formula, symmetry, system, method, remark, result
Co2 Fe1 Mn1, #123, -, r²SCAN, -, σ_abs/V for a small spherical nanoparticle in water at λ = 400–700 nm 11 μm²/μm³; σ_abs/V for a small spherical nanoparticle in water at λ = 700–1350 nm 5.0 μm²/μm³
ZnIn2GeO6, P-3m1, -, r²SCAN+D3(BJ), -, lowest optical-branch frequency at the BZ center (negative for an imaginary mode) -35.21 cm^-1
Ca1 La1 Sb4, #65, -, r²SCAN+rVV10, -, reflectance (λ = 450 nm) 48 %; reflectance (λ = 550 nm) 58 %; reflectance (λ = 633 nm) 61 %; reflectance (λ = 650 nm) 62 %
O1 Pd4 S3, #121, -, r²SCAN, -, DOS within ~0.4 eV of EF 0.250 states/eV per atom; Hill-averaged shear modulus GH 22.95 GPa; E_Hill 64.76 GPa; Γ-point frequency of the computational cell's topmost phonon branch 447.1 cm^-1; ΔE_mix vs. P42/mmc PdO and P42/mmc PdS 38.35 meV/atom; ν_VRH 0.411
Ag1 As4 Bi6 O20, #2, -, r²SCAN, -, distance between the nearest arsenic and oxygen atoms 1.68 Å; distance between the nearest bismuth and oxygen atoms 2.07 Å; distance between the nearest silver and oxygen atoms 2.18 Å
Al4 Cr1 Hf1, #51, "(0 0 1) facet, 6.6 Å thick film", HSE12, -, DOS within ~0.2 eV of EF 0.252 states/eV per atom; largest single-site spin moment (m_max) 3.729 Bohr magnetons
Ni3S, C2/m, +5.4% shear strain between [010] and [100], GGA-PBEsol, -, DOS within ~0.2 eV of EF 0.946 states/eV per atom; E_strain 7.197 meV/atom; shear stress 3.709 GPa
Cr2CoRh9, P4/mmm, -, r²SCAN, -, on-site magnetic moment m_Cr 2.78 Bohr magnetons; on-site magnetic moment m_Co -2.19 Bohr magnetons
Sc2C, P-3m1, -, HSE06+D3(BJ), -, average volume per atom 17 Å3/atom
P63/mmc C(0001) on F-43m InAs(110), -, -, r²SCAN+rVV10, this method failed a lab check: work of separation, separation work 0.233 J/m2
β-BaZn2P2, -, n-type conduction, HSE06 + spin-orbit coupling, -, (S²σ/τ)_max at T = 300 K 3.2 ×10¹⁰ W/(m K² s); (S²σ/τ)_max at T = 600 K 8.7 ×10¹⁰ W/(m K² s); (S²σ/τ)_max at T = 900 K 16 ×10¹⁰ W/(m K² s)
Cu3MnSe2S2, Cmm2, at 300 K, r²SCAN, -, κL 5.1 W/m·K; isotope-pure lattice thermal conductivity (LTC) 5.1 W/m·K; lattice thermal conductivity at a crystallite size of 100 nm 2.5 W/m·K; phonon thermal diffusivity Dph 2.7 mm²/s; volumetric heat capacity at constant volume 1.84 MJ/(m³ K); heat-capacity-weighted mean anharmonic linewidth relative to frequency (%) 2.5
As1 Ru1 Te1, #14, -, r²SCAN, -, average Bader charge of Ru 0.00 e; average Bader charge of As -0.03 e; average Bader charge of Te 0.04 e
GdNi9In2, P4/mbm, -, r²SCAN, -, 5d orbital population per Gd atom (occupied states) 2.4; centroid of the occupied Gd 5d PDOS (EF = 0) -2.83 eV; 4f orbital population per Gd atom (occupied states) 7.1; centroid of the occupied Gd 4f PDOS (EF = 0) -5.07 eV; 3d orbital population per Ni atom (occupied states) 8.8; centroid of the occupied Ni 3d PDOS (EF = 0) -2.10 eV
Mg2MnVO6, P1, -, r²SCAN+U and HSE06, -, optical dielectric constant 5.63; ε0 − ε∞ 15.4; index of refraction 2.37; birefringence Δn 0.171; below-gap reflectance 0.166; optical polarizability 14.4 Å³ per formula unit
Ba0.5Ca0.5Sn0.25Ti0.75O3/BaTiO3 on BaTiO3(001), -, -, a dielectric-dependent hybrid + spin-orbit coupling, this method failed a lab check: barrier for electrons, electron barrier from the first layer into the second layer -0.096 eV
MoPtSi, Pnma, -, r²SCAN, -, bare intraband plasma frequency ħω_p 2.80 eV; smallest principal value of unscreened ħω_p 2.51 eV; energy of the lowest-lying plasmon 22.74 eV; total solar absorptance of an opaque surface 46 %; visible light transmittance of a 10 nm film 19 %; energy width ΔE of the hyperbolic window 0.00 eV
Co1 Cu1 Ni2, #123, -, r²SCAN, -, "normalized volume derivative of the magnetic moment, (V/M)(dM/dV) 0.72; bulk modulus under hydrostatic loading 199 GPa"
Hf1 N1 Zr4, #15, "neutral vacancy on the zirconium sublattice, Wyckoff position 8f (0.1, 0.41, 0.95), in the Zr-rich limit", r²SCAN, -, unrelaxed formation energy E_f 3.50 eV
C24H26N4S2, #2, -, r²SCAN+rVV10 shifted to the HSE06 gap, -, theoretical blueshift of the absorption onset from the bandgap 0.23 eV; direct absorption edge (α = 10 μm⁻¹) 2.84 eV; optical absorption coefficient for vertical transitions at a wavelength of 589 nm 0.00 per μm
Al1 Mn1 O5 Sr2, #46, -, r²SCAN+U, -, incompressibility 130 GPa
Au1 Rh2 Ta2, #127, -, r²SCAN, -, (ρλ)_max (worst transport axis) 15.4 ×10⁻¹⁶ Ω m²
Ir1 S1 Sb1, #29, n-type conduction, HSE06 + spin-orbit coupling, -, (S²σ/τ)_max at T = 300 K 3.4 ×10¹⁰ W/(m K² s); (S²σ/τ)_max at T = 600 K 13 ×10¹⁰ W/(m K² s); (S²σ/τ)_max at T = 900 K 29 ×10¹⁰ W/(m K² s)
As2 Cu1 Mn2 O8, #2, -, r²SCAN+U, -, me* (11° from [110]) 2.5 mₑ; me* (16° from [1−10]) 9.4 mₑ